| Crystal | Space group | Method | Result |
|---|---|---|---|
| Pd8Ru | I4/mmm, No. 139 | hybrid DFT (HSE06) | unit-cell volume (Z = 2) 269.7 Å³; volume per atom 14.98 Å³ |
| BiNbTe4 | P21/m, No. 11 | DFT (r2SCAN) | unit-cell volume (12 atoms) 377.2 Å³ |
| Ge3Si4Sn | Cm, No. 8 | DFT (r2SCAN) | unit-cell volume (16 atoms) 375.7 Å³ |
| Cr5Li4O16Ti3 | P2/m, No. 10 | r²SCAN+U | unit-cell volume (28 atoms) 285.0 Å³ |
| C3N6Y2 | R-3c, No. 167 | DFT (r2SCAN) | unit-cell volume (hexagonal axes) 1072 Å³; number of atoms in the cell 66 |
| BiLaO4 | C2/c, No. 15 | DFT (r2SCAN) | unit-cell volume (Z = 4) 356.6 Å³ |
| Bi2Li3Sm | P-3m1, No. 164 | SevenNet-0 (machine-learned potential) | unit-cell volume (Z = 1) 141.9 Å³; volume per atom 23.65 Å³ |
| MgO3Zn2 | P-3m1, No. 164 | WC | unit-cell volume (12 atoms) 114.8 Å³; volume per atom 9.567 Å³ |